Simulation summary

Calculations on ordered Sr2Zn0.5Cd0.5As2 in Cm (on the lattice of Ca4ZnCdAs4) with GGA-PBEsol yield a lowest zone-centre optic mode frequency (negative when imaginary) of 75.48 cm⁻¹.

With r2SCAN+rVV10, we obtain for Ti2SnTe6 in C2/m a lowest zone-centre optic mode frequency (negative when imaginary) of 39.77 cm⁻¹.

Calculations on CuPSe in Pmn21 with GGA-PBEsol yield a lowest zone-centre optic mode frequency (negative when imaginary) of 83.50 cm⁻¹.

Calculations on Zn2ZrO4 in Pbam with SevenNet-l3i5 (machine-learned potential) yield a lowest zone-centre optic mode frequency (negative when imaginary) of 56.36 cm⁻¹.

With HISS, we obtain for Pt3Cd in Pm-3m (on the lattice of Pt3Ag) (remark: doubtful: differences from other cells or methods may come from unequal k-meshes, smearings or other settings) a lowest zone-centre optic mode frequency (negative when imaginary) of 126.4 cm⁻¹.

With HISS, we obtain for Al2PtNb in P4/mmm (+1.5% uniaxial strain along [001], other dimensions held) a lowest zone-centre optic mode frequency (negative when imaginary) of 93.66 cm⁻¹.

Calculations on YLa2O3 in P-3m1 (-2.4% biaxial strain in the (0001) plane) with r2SCAN meta-GGA yield a lowest zone-centre optic mode frequency (negative when imaginary) of 99.35 cm⁻¹.

With rev-vdW-DF2, we obtain for h-boron nitride in P63/mmc (+3% shear strain between [1-100] and [0001]) a lowest zone-centre optic mode frequency (negative when imaginary) of 90.51 cm⁻¹.

Calculations on Ir2LaMgGe2 in P-3m1 with GGA-PBEsol yield a lowest zone-centre optic mode frequency (negative when imaginary) of 81.38 cm⁻¹, a phonon-limited basal-plane resistivity at 300 K of 28.74 micro-ohm cm, a ρph(300 K) along c of 41.86 micro-ohm cm, an electron-phonon coupling constant λ of 0.593 and an electronic mean free path ℓ at 300 K of 4.350 nm.

With PET-OMAD-S (machine-learned potential), we obtain for LaZnSi in P-6m2 (+2% biaxial strain in the (0001) plane) a lowest zone-centre optic mode frequency (negative when imaginary) of 83.50 cm⁻¹.

Calculations on Ta2SrBa3O9 in P-3m1 with GGA-PBEsol yield a lowest zone-centre optic mode frequency (negative when imaginary) of -109.9 cm⁻¹, a mean electronic dielectric constant ε∞ of 4.445, a directionally averaged long-wavelength refractive index of 2.108 and a ne − no of -0.076.

With GGA-PBEsol, we obtain for BaMgBiF in P4/nmm (+1% biaxial strain in the (001) plane) a lowest zone-centre optic mode frequency (negative when imaginary) of 57.06 cm⁻¹.